- La2Ni4P3 in I-4m2: DFT-r2SCAN ε_2^inter(3 eV) 13, ε_2^inter(5 eV) 8.6
- YNi2Ga in No. 51: DFT-r2SCAN ε_2^inter(0.5 eV) 78, ε_2^inter(0.75 eV) 57, ε_2^inter(1 eV) 45, ε_2^inter(1.25 eV) 31, ε_2^inter(1.5 eV) 26, ε_2^inter(2 eV) 15
- B2 ScCu in Pm-3m: DFT-r2SCAN ε_2^inter(3 eV) 8.0, ε_2^inter(5 eV) 7.7
- Pd4Au3Sb in No. 139: DFT-r2SCAN ε_2^inter(3 eV) 9.2, ε_2^inter(5 eV) 7.1
- Sc3Pd2Zn7 in R-3m: DFT-r2SCAN ε_2^inter(0.5 eV) 117, ε_2^inter(0.75 eV) 60, ε_2^inter(1 eV) 34, ε_2^inter(1.25 eV) 18, ε_2^inter(1.5 eV) 12, ε_2^inter(2 eV) 7.6
- Pt5SiAs in P4/mmm: DFT-r2SCAN ε_2^inter(0.5 eV) 57, ε_2^inter(0.75 eV) 31, ε_2^inter(1 eV) 46, ε_2^inter(1.25 eV) 42, ε_2^inter(1.5 eV) 43, ε_2^inter(2 eV) 36
- Ti5Nb5As6 in No. 38: DFT-r2SCAN ε_2^inter(3 eV) 15, ε_2^inter(5 eV) 11
- SrIrZn in Imma: DFT-r2SCAN ε_2^inter(3 eV) 9.6, ε_2^inter(5 eV) 5.5
- Pd2Cu2Ag3 in No. 65: DFT-r2SCAN ε_2^inter(3 eV) 8.6, ε_2^inter(5 eV) 4.2
- MgZr2Ni in No. 99: DFT-r2SCAN ε_2^inter(0.5 eV) 35, ε_2^inter(0.75 eV) 51, ε_2^inter(1 eV) 43, ε_2^inter(1.25 eV) 44, ε_2^inter(1.5 eV) 31, ε_2^inter(2 eV) 24
- YRu4As12 in Im-3: DFT-r2SCAN ε_2^inter(3 eV) 21, ε_2^inter(5 eV) 14
- Sr2ZnGa4Ge3 in P-4m2: DFT-r2SCAN ε_2^inter(0.5 eV) 45, ε_2^inter(0.75 eV) 28, ε_2^inter(1 eV) 32, ε_2^inter(1.25 eV) 27, ε_2^inter(1.5 eV) 27, ε_2^inter(2 eV) 27
- Nb2FeCo9 in No. 123: DFT-r2SCAN ε_2^inter(3 eV) 23, ε_2^inter(5 eV) 7.5
- CoNiRh4Ga2 in P4/mmm: DFT-r2SCAN ε_2^inter(0.5 eV) 16, ε_2^inter(0.75 eV) 20, ε_2^inter(1 eV) 27, ε_2^inter(1.25 eV) 35, ε_2^inter(1.5 eV) 34, ε_2^inter(2 eV) 30
- CePdAl in No. 189: DFT-r2SCAN ε_2^inter(0.5 eV) 71, ε_2^inter(0.75 eV) 45, ε_2^inter(1 eV) 33, ε_2^inter(1.25 eV) 31, ε_2^inter(1.5 eV) 27, ε_2^inter(2 eV) 19
- YPd6Au2 in No. 136: DFT-r2SCAN ε_2^inter(3 eV) 14, ε_2^inter(5 eV) 6.1
- VWIr2 in No. 65: DFT-r2SCAN ε_2^inter(3 eV) 28, ε_2^inter(5 eV) 12
- La4Ga2Sn5 in No. 10: DFT-r2SCAN ε_2^inter(3 eV) 15, ε_2^inter(5 eV) 8.0
- Y4NiCu3 in Pmm2: DFT-r2SCAN ε_2^inter(3 eV) 7.7, ε_2^inter(5 eV) 5.3
- ScMg3Pd2 in Pmc21: DFT-r2SCAN ε_2^inter(0.5 eV) 97, ε_2^inter(0.75 eV) 60, ε_2^inter(1 eV) 40, ε_2^inter(1.25 eV) 29, ε_2^inter(1.5 eV) 22, ε_2^inter(2 eV) 14
- Au2Sb in No. 12: DFT-r2SCAN ε_2^inter(0.5 eV) 81, ε_2^inter(0.75 eV) 83, ε_2^inter(1 eV) 66, ε_2^inter(1.25 eV) 41, ε_2^inter(1.5 eV) 30, ε_2^inter(2 eV) 21
- GdIn in No. 47: DFT-r2SCAN ε_2^inter(0.5 eV) 39, ε_2^inter(0.75 eV) 32, ε_2^inter(1 eV) 27, ε_2^inter(1.25 eV) 18, ε_2^inter(1.5 eV) 17, ε_2^inter(2 eV) 19
- Sc6Au2ON in Fm-3m: DFT-r2SCAN ε_2^inter(3 eV) 4.6, ε_2^inter(5 eV) 9.3
- Sr2Ir2Zn3 in No. 12: DFT-r2SCAN ε_2^inter(0.5 eV) 77, ε_2^inter(0.75 eV) 51, ε_2^inter(1 eV) 28, ε_2^inter(1.25 eV) 25, ε_2^inter(1.5 eV) 21, ε_2^inter(2 eV) 13